Sr3MgO (Pm-3m) by DFT-PBEsol → formation energy -1.10 eV/atom
TiSiC2 (P6_3mc) by DFT-PBEsol → unit-cell edge length a 3.221 angstrom, c-axis lattice parameter 10.29 angstrom, calculated density 3.591 g/cm^3, mean nearest-neighbour (NN) spacing 1.914 angstrom, shortest Ti–neighbor distance in the first coordination shell 1.968 angstrom, longest Ti bond length in the first coordination shell 2.103 angstrom
CuSn2Sb3 (Cc) by r2SCAN+rVV10 → G-modulus 23.9 GPa, Young's modulus of elasticity 62.0 GPa, Poisson's ratio 0.30, calculated density 5.90 g/cm^3, bulk modulus B 51.8 GPa, universal anisotropy 0.52
La2Pd4CuGa3 (P-4m2) by DFT-r2SCAN (remark: metallic, and in good metals electrons carry most of the heat) → B/G ratio 6.47, longitudinal acoustic velocity 3.92 km/s, transverse elastic wave velocity v_t 1.40 km/s, average elastic wave velocity v_m 1.59 km/s, characteristic Debye temperature Θ 177 K, theoretical minimum κ_L 0.52 W/(m K)
orthorhombic silicon disulfide (Ibam) by vdW-DF-cx → net spin moment 0.00 μB/atom
yttrium calcium oxoborate (Cm) by DFT-r2SCAN → band-gap shift per unit pressure 52.7 meV/GPa, computed hydrostatic deformation potential of the gap (dE_g/dlnV) -5.77 eV, computed slope of the minimum direct gap vs. ln(V/V_0) -5.77 eV, bulk modulus B 109 GPa
Sr(NO3)2 (Pa-3), interstitial O, in equilibrium with the phases into which the crystal would decompose by r2SCAN with HSE06 band edges → defect formation energy at the valence band maximum (q = +1) 1.21 eV, defect formation energy at the valence band maximum (q = 0) 2.95 eV, defect formation energy at the valence band maximum (q = -1) 6.66 eV, defect formation energy at the valence band maximum (q = -2) 10.98 eV
Ti6InBi (Amm2) by DFT-r2SCAN → V_zz(In) 1.83 ×10²¹ V/m², electric field gradient asymmetry η at the indium nucleus 0.79, In quadrupolar coupling magnitude 34.2 MHz, highest In NQR frequency 5.40 MHz, V_zz(Bi) 7.15 ×10²¹ V/m², electric field gradient asymmetry η at the bismuth nucleus 0.05
K5(CN2)3 (Im-3m) by DFT-r2SCAN → density of electronic states at ε_F 0.82 per eV per atom
Sn3ZnO4 (Amm2), (001) in-plane biaxial strain of -3% by rVV10 → lowest ω_opt(Γ) (< 0 if imaginary) 66.97 cm-1
Sr5Br8Cl2 (P4/n), T = 300 K by r2SCAN+rVV10 → 50% thermal conductivity accumulation frequency at 100 nm grain size 32 cm-1, 90% thermal conductivity accumulation frequency at 100 nm grain size 105 cm-1
Zr13Pt2 (P-1) by DFT-r2SCAN → density of states at the Fermi level with spin-orbit coupling 1.01 per eV per atom, cohesive energy with SOC 5.80 eV/atom